DFT results

Ba2Sc2Bi2As (No. 139) | r2SCAN+rVV10 | cell volume per atom: 33.0 A^3/atom
ordered Cd0.5Zn0.5Sb (No. 14), temperature: 300 | derived from AMSET without the carriers' screening of phonons (r2SCAN's bands fitted to HSE06's, with spin-orbit coupling), and from the phonons' Boltzmann equation (r2SCAN) | peak p-type ZT at 600 K with the lattice thermal conductivity scaled from 300 K: 1.16